Formula	Space group	Method	Remark	Result
monoclinic AgSe	C2/c	r²SCAN	-	C$_{46}$ 1.9 GPa
YSi2	C2/m	r²SCAN	-	C$_{46}$ 2.7 GPa
monoclinic GaNbO$_{4}$	C2/m	r²SCAN	-	C$_{44}$ 56.0 GPa; C$_{55}$ 57.8 GPa; C$_{66}$ 58.1 GPa; C$_{15}$ -2.9 GPa; C$_{25}$ -9.1 GPa; C$_{35}$ 3.4 GPa
Ni3Zn2Ge	Cmmm	r²SCAN	-	C$_{11}$ 279 GPa; C$_{12}$ 72.8 GPa; C$_{13}$ 161 GPa; C$_{22}$ 251 GPa; C$_{23}$ 165 GPa; C$_{33}$ 182 GPa
rhombohedral Ag$_{6}$MgF$_{8}$	R-3	r²SCAN	-	C$_{15}$ -4.5 GPa
monoclinic ordered Ga$_{0.25}$Al$_{0.75}$N	Pm	r²SCAN	-	C$_{11}$ 397 GPa; C$_{12}$ 101 GPa; C$_{13}$ 102 GPa; C$_{22}$ 397 GPa; C$_{23}$ 137 GPa; C$_{33}$ 395 GPa
monoclinic ScFeZn$_{11}$	C2/m	r²SCAN	-	C$_{11}$ 137 GPa; C$_{12}$ 75.2 GPa; C$_{13}$ 68.7 GPa; C$_{22}$ 150 GPa; C$_{23}$ 79.4 GPa; C$_{33}$ 161 GPa
Y2AlSn2	Immm	r²SCAN	-	C$_{11}$ 118 GPa; C$_{12}$ 53.6 GPa; C$_{13}$ 41.4 GPa; C$_{22}$ 99.5 GPa; C$_{23}$ 42.4 GPa; C$_{33}$ 144 GPa
tetragonal TiRhPtZn	I-4m2	r²SCAN	-	C$_{11}$ 281 GPa; C$_{12}$ 173 GPa; C$_{13}$ 178 GPa; C$_{33}$ 284 GPa; C$_{44}$ 108 GPa; C$_{66}$ 144 GPa
triclinic C$_{24}$H$_{22}$Cl$_{2}$N$_{4}$O$_{6}$	P-1	r2SCAN+rVV10	-	C$_{45}$ -5.7 GPa; C$_{46}$ -2.5 GPa; C$_{56}$ 3.4 GPa
orthorhombic Pd4AuTe	Cmmm, #65	r²SCAN	-	C$_{44}$ 23.9 GPa; C$_{55}$ 1.8 GPa; C$_{66}$ 33.5 GPa
monoclinic Sr$_{3}$Si$_{2}$As$_{4}$	C2/c	r2SCAN+rVV10	-	C$_{44}$ 24.2 GPa; C$_{55}$ 25.3 GPa; C$_{66}$ 50.0 GPa; C$_{15}$ 2.0 GPa; C$_{25}$ -2.9 GPa; C$_{35}$ 4.5 GPa
orthorhombic SrPt$_{2}$Ga$_{5}$	Immm	r²SCAN	-	C$_{44}$ 39.0 GPa; C$_{55}$ 38.2 GPa; C$_{66}$ 49.1 GPa
triclinic Ba$_{2}$B$_{2}$O$_{5}$	P-1	r²SCAN	-	C$_{11}$ 103 GPa; C$_{12}$ 54.0 GPa; C$_{13}$ 65.2 GPa; C$_{22}$ 65.9 GPa; C$_{23}$ 42.6 GPa; C$_{33}$ 101 GPa
BaCuF4	Cmc21	r²SCAN	-	C$_{11}$ 103 GPa; C$_{12}$ 31.6 GPa; C$_{13}$ 53.5 GPa; C$_{22}$ 98.5 GPa; C$_{23}$ 37.1 GPa; C$_{33}$ 112 GPa
triclinic Ba$_{4}$YFe$_{3}$O$_{12}$	P-1	r2SCAN+U	-	C$_{11}$ 191 GPa; C$_{12}$ 67.3 GPa; C$_{13}$ 65.7 GPa; C$_{22}$ 177 GPa; C$_{23}$ 67.6 GPa; C$_{33}$ 213 GPa
monoclinic Ca$_{2}$Rh$_{2}$Al$_{3}$	C2/m	r²SCAN	-	C$_{11}$ 92.0 GPa; C$_{12}$ 42.6 GPa; C$_{13}$ 42.3 GPa; C$_{22}$ 137 GPa; C$_{23}$ 88.8 GPa; C$_{33}$ 141 GPa
monoclinic VF$_{3}$·2H$_{2}$O	P2$_{1}$/c	r2SCAN+U+rVV10	-	C$_{46}$ -0.5 GPa
orthorhombic Mg$_{4}$AgGa$_{3}$	Pmma	r²SCAN	elastically unstable	C$_{11}$ 94.1 GPa; C$_{12}$ 43.3 GPa; C$_{13}$ 40.2 GPa; C$_{22}$ 64.9 GPa; C$_{23}$ 58.1 GPa; C$_{33}$ 83.2 GPa
Zn3Ta14S24	P1	r²SCAN	-	C$_{11}$ 217 GPa; C$_{12}$ 57.5 GPa; C$_{13}$ 52.6 GPa; C$_{22}$ 222 GPa; C$_{23}$ 52.2 GPa; C$_{33}$ 173 GPa
Hf5Rh2In4	Pbam	r²SCAN	-	C$_{11}$ 209 GPa; C$_{12}$ 78.9 GPa; C$_{13}$ 94.9 GPa; C$_{22}$ 215 GPa; C$_{23}$ 89.1 GPa; C$_{33}$ 180 GPa
tetragonal HfPd$_{6}$Te	P4/mmm	r²SCAN	-	C$_{11}$ 219 GPa; C$_{12}$ 138 GPa; C$_{13}$ 121 GPa; C$_{33}$ 203 GPa; C$_{44}$ 39.9 GPa; C$_{66}$ 80.0 GPa
tetragonal ScRu$_{4}$B$_{4}$	I4$_{1}$/acd	r²SCAN	-	C$_{11}$ 410 GPa; C$_{12}$ 191 GPa; C$_{13}$ 193 GPa; C$_{33}$ 406 GPa; C$_{44}$ 99.4 GPa; C$_{66}$ 90.2 GPa
monoclinic Mg$_{3}$Rh$_{2}$Zn$_{4}$	C2/m	r²SCAN	-	C$_{44}$ 80.8 GPa; C$_{55}$ 39.5 GPa; C$_{66}$ 69.2 GPa; C$_{15}$ 24.4 GPa; C$_{25}$ 5.8 GPa; C$_{35}$ -23.3 GPa